DFT results

We ran r2SCAN on MgZrAu [#189] and found that its density of states at the Fermi level with spin-orbit coupling is 0.86 per eV per atom. We ran r2SCAN on MnAu4 [#87] and found that its density of states at the Fermi level with spin-orbit coupling is 0.29 per eV per atom. When Sr2CrPt3As4 [#115] is calculated with r2SCAN, the density of states at the Fermi level with spin-orbit coupling is 0.31 per eV per atom. We ran r2SCAN on Mg2Ir2Ge [P4/mbm] and found that its density of states at the Fermi level with spin-orbit coupling is 0.55 per eV per atom. When HfMo [Imma] is calculated with r2SCAN, the density of states at the Fermi level with spin-orbit coupling is 0.83 per eV per atom. When Hf4Se [#122] is calculated with r2SCAN, the density of states at the Fermi level with spin-orbit coupling is 0.27 per eV per atom. We ran r2SCAN on Ti2Pd3Au [#99] and found that its density of states at the Fermi level with spin-orbit coupling is 0.36 per eV per atom. When SrPtGa6 [#123] is calculated with r2SCAN, the density of states at the Fermi level with spin-orbit coupling is 0.26 per eV per atom.